According to isotropic Eliashberg theory in r2SCAN, GePtZn (P42/mmc) has an isotropic Eliashberg T_c (r2SCAN) of 3.2 K.

According to GGA-PBE, ordered PtGe0.5Si0.5 (Pmc21) has a heat of formation of -0.55 eV/atom.

According to r²SCAN, the delafossite AlCuO2(01-12) surface (R-3m) has a surface IP from the functional used for the slab of 5.03 eV and a surface electron affinity (EA) from the exchange-correlation functional used for the slab of 2.79 eV.

At the r²SCAN level, Ir3Si4V9 (Pmm2) shows an energy above the convex hull of competing phases of 54 meV/atom and an electronic DOS g(E_F) of 0.57 per eV per atom.